Simulation summary

Formula, Case, Functional, Metastable (-1/-2) charge transition level above the VBM [eV], Metastable (-1/-2) charge transition level below the CBM [eV], Metastable (-2/-3) charge transition level above the VBM [eV], Metastable (-2/-3) charge transition level below the CBM [eV]
zircon-type ZrSiO4, defect pair of a substitutional phosphorus impurity at the silicon site and a substitutional phosphorus impurity at the silicon site, DFT-HSE06, 5.59, 0.86, 6.25, 0.20